Simulation summary

With r²SCAN+U+rVV10, we obtain for Rb2TlMn2Cl7 in I4/mmm a volume of the conventional unit cell of 649.2 Å³ and a number of atoms in the cell of 24. Calculations on HfNbPt2Si2 in Pmn21 with r2SCAN meta-GGA yield a volume of the conventional unit cell of 186.5 Å³ and a number of formula units Z of 2.